First-principles data

Formula & Symmetry & System & Method & Remark & Total energy with respect to the R-3m configuration with 100% unlike-atom pairs [meV atom⁻¹] \\
\hline
TiNb2Ru4Al & R-3m & R-3m order with 50% unlike pairs & SG4 & doubtful: it includes the strain energy of another functional's geometry & 12.48 \\